Mg2CdHg4Se7 (R3m) by PET-OMat-S+D3(BJ) (machine-learned potential) → frequency of the lowest Γ-point optical mode (negative values denote imaginary frequencies) 14.81 cm⁻¹
Ti$_2$AlC (titanium aluminum carbide) (R$\bar{3}$m), ε$_{biax}$ = -1% in the (11$\bar{2}$0) plane by PBEsol → frequency of the lowest Γ-point optical mode (negative values denote imaginary frequencies) 183.8 cm⁻¹
Nb (columbium) (Fddd), ε$_{biax}$ = +1.5% in the (010) plane by optB88-vdW → frequency of the lowest Γ-point optical mode (negative values denote imaginary frequencies) 56.03 cm⁻¹
Ta2Nb2CN (P3m1), -2% biaxial strain in the (0001) plane by PET-MAD-S 1.6 (machine-learned potential) → frequency of the lowest Γ-point optical mode (negative values denote imaginary frequencies) 51.05 cm⁻¹
scheelite-type calcium molybdenum oxide (I4$_1$/a), +1.5% strain applied along the [110] axis by HSE06 → frequency of the lowest Γ-point optical mode (negative values denote imaginary frequencies) 116.4 cm⁻¹
Ba$_2$TcH$_7$ (barium technetium hydride) (Cm), +2.25% shear, axes [001] and [010] by PET-OMat-S+D3(BJ) (machine-learned potential) → frequency of the lowest Γ-point optical mode (negative values denote imaginary frequencies) 25.17 cm⁻¹
Mo$_2$IrRh intermetallic (P4/mmm), ε$_{biax}$ = +2.4% in the (001) plane by r2SCAN (remark: doubtful: differences from other cells or methods may come from unequal k-meshes, smearings or other settings) → frequency of the lowest Γ-point optical mode (negative values denote imaginary frequencies) 114.2 cm⁻¹
InGa$_3$PBi$_3$ (Pmm2) by PET-MAD-S 1.6 (machine-learned potential) → frequency of the lowest Γ-point optical mode (negative values denote imaginary frequencies) 34.22 cm⁻¹
Pb3Sn2SeTe4 (R-3m) by LDA → frequency of the lowest Γ-point optical mode (negative values denote imaginary frequencies) 13.45 cm⁻¹
CuPS$_3$ (P4$_2$/mnm), P = 8 GPa by r2SCAN → frequency of the lowest Γ-point optical mode (negative values denote imaginary frequencies) 50.13 cm⁻¹, average ε$_∞$ 7.886, zero-frequency electronic refractive index (directional average) 2.808
Nb$_2$Ti$_3$Mo$_4$ intermetallic (P$\bar{3}$m1) by MACE-MPA-0 (machine-learned potential) → frequency of the lowest Γ-point optical mode (negative values denote imaginary frequencies) 116.1 cm⁻¹
Ru$_3$PtNi$_2$ intermetallic (P3m1) by PET-OMat-S (machine-learned potential) → frequency of the lowest Γ-point optical mode (negative values denote imaginary frequencies) 60.01 cm⁻¹
RbCdP (rubidium cadmium phosphide) (P6$_3$/mmc) by PBEsol → frequency of the lowest Γ-point optical mode (negative values denote imaginary frequencies) 44.55 cm⁻¹
Sc$_2$RuPd intermetallic (P4/mmm) by PET-OMat-S (machine-learned potential) → frequency of the lowest Γ-point optical mode (negative values denote imaginary frequencies) 119.7 cm⁻¹
LaNiBi intermetallic (F$\bar{4}$3m), +1.2% shear, axes [001] and [110] by HISS+SOC → frequency of the lowest Γ-point optical mode (negative values denote imaginary frequencies) 109.2 cm⁻¹
Fe$_6$AlGe (iron aluminum germanide) (P4/mmm) by MACE-MPA-0 (machine-learned potential) → frequency of the lowest Γ-point optical mode (negative values denote imaginary frequencies) 137.1 cm⁻¹